First-principles data

CoPtF6 (cobalt platinum fluoride) (#163) by r2SCAN+U → closest Pt–F contact distance 1.95 angstrom, closest Co–F contact distance 2.03 angstrom
C14H24N6Rb2 (#2) by r2SCAN+rVV10 → closest N–H contact distance 1.02 angstrom, closest C–H contact distance 1.08 angstrom, closest C–N contact distance 1.33 angstrom, closest C–C contact distance 1.37 angstrom, closest Rb–N contact distance 2.91 angstrom
Ta-Mo-Rh compound Ta3Mo2Rh (#123) by r2SCAN → closest Ta–Mo contact distance 2.73 angstrom, closest Ta–Rh contact distance 2.79 angstrom
Na2SmBiS4 (sodium samarium bismuth sulfide) (#10) by r2SCAN → closest Sm–S contact distance 2.81 angstrom, closest Bi–S contact distance 2.83 angstrom, closest Na–S contact distance 2.92 angstrom
NiRh3As2 (Ibam) by r2SCAN → closest Rh–As contact distance 2.34 angstrom, closest Ni–As contact distance 2.39 angstrom
BiSbTe (#62) by r2SCAN+rVV10 → closest Sb–Sb contact distance 2.88 angstrom, closest Bi–Sb contact distance 3.00 angstrom, closest Bi–Te contact distance 3.01 angstrom
IrAuSn4 (P4/mmm) by r2SCAN → closest Ir–Sn contact distance 2.78 angstrom, closest Au–Sn contact distance 2.87 angstrom
C20H26N4O6S2 (#2) by r2SCAN+rVV10 → closest H–O contact distance 1.00 angstrom, closest H–N contact distance 1.03 angstrom, closest C–H contact distance 1.08 angstrom, closest C–O contact distance 1.25 angstrom, closest C–N contact distance 1.29 angstrom, closest C–C contact distance 1.38 angstrom